Simulation summary

Calculations on Sr on Sb's site in SrSbS2F [P-1] (site 2i at 0.27 0.6 0.63) with r²SCAN+rVV10 with HSE06 band edges yield a zero-phonon line for electron capture in charge state 0 of 1.12 eV, a relaxation energy for electron capture in charge state 0 of 1.09 eV, an average phonon energy for electron capture in charge state 0 of 20 meV, a lower bound on the Huang–Rhys factor S for electron capture in charge state 0 of 54.8 and a classical electron capture barrier ΔE$_{b}$ (initial charge 0) of 0.00 eV.
With r²SCAN, we obtain for hexagonal SrIn$_{2}$ [P6$_{3}$/mmc] an ω$_{max}$ of 158 cm⁻¹, a phonon band centre of 101 cm⁻¹, a Debye temperature from the first moment of the phonon density of states of 195 K, a widest gap in the phonon density of states of 0 cm⁻¹, a zero-point energy (ZPE) of 18.9 meV atom⁻¹ and a c$_{v}$ at 298 K of 0.231 J/g·K.